{"formula": "Ca2ScIr2", "sg": "Immm, #71", "xc": "r2SCAN", "unit-cell volume (10 atoms) [Å³]": 221.9}
{"formula": "Ta3CB2", "sg": "Amm2", "xc": "PET-OMAD-S (machine-learned potential)", "unit-cell volume [Å³]": 283.6, "number of atoms in the cell": 24, "volume per atom [Å³]": 11.82}
{"formula": "Ca4RhSn8", "sg": "Pmm2, #25", "xc": "r2SCAN", "unit-cell volume (13 atoms) [Å³]": 346.6}
{"formula": "Cs2BaTe2", "sg": "C2/c, #15", "xc": "r2SCAN", "unit-cell volume [Å³]": 1227, "number of atoms in the cell": 20}
{"formula": "NdO(OH)", "sg": "P21/m", "xc": "r2SCAN", "unit-cell volume [Å³]": 100.8, "number of atoms in the cell": 8}
{"formula": "Bi2Cl", "sg": "Pnma, #62", "xc": "HSEsol", "unit-cell volume (Z = 8) [Å³]": 811.9, "volume per atom [Å³]": 33.83}
{"formula": "Tb2SnS5", "sg": "Pbam, #55", "xc": "r2SCAN", "unit-cell volume [Å³]": 335.2, "number of formula units Z": 2, "volume per atom [Å³]": 20.95}
{"formula": "C13H12O2S2", "sg": "P21", "xc": "r²SCAN+rVV10", "unit-cell volume (58 atoms) [Å³]": 565.5}
{"formula": "HfTiSbP", "sg": "P-6m2", "xc": "r2SCAN", "unit-cell volume [Å³]": 154.3, "number of formula units Z": 2}
{"formula": "PtCu3Al", "sg": "Imm2, #44", "xc": "optPBE-vdW", "unit-cell volume [Å³]": 133.7, "number of atoms in the cell": 10, "volume per atom [Å³]": 13.37}
{"formula": "Sc4HfCu", "sg": "P4/mmm", "xc": "r2SCAN", "unit-cell volume (Z = 1) [Å³]": 131.8, "volume per atom [Å³]": 21.97}
{"formula": "AlSbSSe3", "sg": "P1, #1", "xc": "HSE06", "unit-cell volume (Z = 1) [Å³]": 180.6, "volume per atom [Å³]": 30.11}